Task: estimate the DFT (r2SCAN) result for PdAgAuAl (P4mm).
Answer: volume of the conventional unit cell 63.52 Å³ and number of formula units Z 1

Task: estimate the MACE-MPA-0 (machine-learned potential) result for LiZrCu4 (F-43m).
Answer: volume of the conventional unit cell 342.0 Å³, number of atoms in the cell 24 and volume per atom 14.25 Å³

Task: estimate the EAM (force field) result for Ta2AgAl5 (P4/mmm).
Answer: volume of the conventional unit cell 134.9 Å³ and number of formula units Z 1

Q: What does SG4 give for TiGe (P4/mmm)?
A: The volume of the conventional unit cell (Z = 1) is 30.66 Å³.

Task: estimate the Stillinger-Weber (force field) result for Cd2SeTe (R3m).
Answer: volume of the conventional unit cell (hexagonal axes) 368.8 Å³ and number of formula units Z 3

Q: What does DFT (r2SCAN) give for K3BaMg8Ga3F24 (Pm-3m)?
A: The volume of the conventional unit cell is 505.0 Å³ and the number of atoms in the cell is 39.

Q: What does DFT (r2SCAN) give for PbCeCuS4 (P21/m)?
A: The volume of the conventional unit cell is 302.7 Å³ and the number of formula units Z is 2.

Q: What does MACE-MPA-0 (machine-learned potential) give for PdAgZn2 (Fm-3m)?
A: The volume of the conventional unit cell (Z = 4) is 243.6 Å³.

Q: What does PET-OMat-S (machine-learned potential) give for HfCdNAs (R-3m)?
A: The volume of the conventional unit cell (hexagonal axes) is 441.2 Å³ and the number of atoms in the cell is 24.

Q: What does DFT-PBE give for Ni5Te8 (P-3m1)?
A: The volume of the conventional unit cell is 284.7 Å³, the number of formula units Z is 1 and the volume per atom is 21.90 Å³.

Task: estimate the DFT (r2SCAN) result for ZrMnRhIr (F-43m).
Answer: volume of the conventional unit cell 256.5 Å³ and number of formula units Z 4

Q: What does DFT (r2SCAN) give for Cu2Fe3S10 (P1)?
A: The volume of the conventional unit cell (Z = 4) is 858.0 Å³.

Q: What does DFT (r2SCAN) give for SrSc15Ge32 (Cm)?
A: The volume of the conventional unit cell (Z = 2) is 1809 Å³.

Q: What does hybrid DFT (HSE06) give for AlBN2 (Pmc21)?
A: The volume of the conventional unit cell is 63.76 Å³, the number of formula units Z is 2 and the volume per atom is 7.970 Å³.

Q: What does DFT-PBEsol give for Ca3NCl3 (Pm-3m)?
A: The volume of the conventional unit cell is 150.7 Å³ and the number of formula units Z is 1.

Task: estimate the DFT (r2SCAN) result for BiInO4 (Cmmm).
Answer: volume of the conventional unit cell 160.3 Å³, number of formula units Z 2 and volume per atom 13.36 Å³

Task: estimate the DFT (r2SCAN) result for CsHg2F8 (Immm).
Answer: volume of the conventional unit cell (22 atoms) 441.5 Å³ and volume per atom 20.07 Å³

Task: estimate the r2SCAN+SOC result for Nb2WSi2 (P4/mbm).
Answer: volume of the conventional unit cell (10 atoms) 152.7 Å³

Task: estimate the SevenNet-0 (machine-learned potential) result for Al6AsSb5 (P3m1).
Answer: volume of the conventional unit cell 348.7 Å³ and number of formula units Z 1

Task: estimate the PET-OMat-S (machine-learned potential) result for Ba2HgAs2 (Cmc21).
Answer: volume of the conventional unit cell 674.0 Å³, number of atoms in the cell 20 and volume per atom 33.70 Å³

Q: What does DFT-PBEsol give for TiFe3N (Pm-3m)?
A: The volume of the conventional unit cell is 50.77 Å³, the number of formula units Z is 1 and the volume per atom is 10.15 Å³.

Q: What does DFT (r2SCAN) give for VSbO4 (Pmn21)?
A: The volume of the conventional unit cell is 199.8 Å³ and the number of formula units Z is 2.

Task: estimate the SevenNet-l3i5 (machine-learned potential) result for Ti2PtIn (P4/mmm).
Answer: volume of the conventional unit cell 69.92 Å³ and number of formula units Z 1

Task: estimate the r2SCAN+rVV10 result for AgHf2Te4 (Pm).
Answer: volume of the conventional unit cell 209.9 Å³ and number of atoms in the cell 7

Task: estimate the DFT (r2SCAN) result for SrCuScSe2S (Cmcm).
Answer: volume of the conventional unit cell 518.6 Å³ and number of atoms in the cell 24

Q: What does AM05 give for WC-type NbN (P-6m2)?
A: The volume of the conventional unit cell is 21.57 Å³ and the number of formula units Z is 1.

Q: What does rev-vdW-DF2 give for Janus SnSSe?
A: The volume of the conventional unit cell is 73.89 Å³ and the number of atoms in the cell is 3.

Q: What does MACE-MPA-0 (machine-learned potential) give for RuNiGe2 (Pmc21)?
A: The volume of the conventional unit cell (8 atoms) is 115.2 Å³.

Q: What does r2SCAN+rVV10 give for BaPb4Se5 (I4/m)?
A: The volume of the conventional unit cell is 607.6 Å³, the number of atoms in the cell is 20 and the volume per atom is 30.38 Å³.

Task: estimate the r2SCAN+rVV10 result for Rh2In3 (I4/mmm).
Answer: volume of the conventional unit cell (Z = 2) 176.0 Å³

Task: estimate the DFT-PBEsol result for SrPtO3 (R-3).
Answer: volume of the conventional unit cell (hexagonal axes) 416.2 Å³ and number of atoms in the cell 30

Task: estimate the DFT (r2SCAN) result for NaAlP2S6 (P-31c).
Answer: volume of the conventional unit cell (Z = 2) 438.2 Å³